Computed values

r²SCAN gives Rh2LaCaN2 (P-4m2) an unsigned quadrupole coupling constant (QCC) of N of 1.68 MHz and a highest N NQR frequency of 1.28 MHz.

r²SCAN gives CrBeDy3S7 (P63) (T = 300 K) a lattice thermal conductivity along the a axis of 1.5 W m⁻¹ K⁻¹, a b-direction phonon thermal conductivity kph of 1.5 W m⁻¹ K⁻¹ and a κL along c of 3.3 W m⁻¹ K⁻¹.